Calculated properties

Compound	Symmetry	Method	Remark	Result
amorphous Y$_2$Zn$_2$O$_5$ gate dielectric on 4H-SiC	-	r2SCAN with hybrid band edges	a learned potential made the glass; this method failed a lab check: barrier for electrons	electron barrier -1.02 eV
SrNi2Ir	R-3m	r2SCAN	-	mean Bader charge (Sr) 1.40 e; mean Bader charge (Ni) -0.21 e; mean Bader charge (Ir) -0.98 e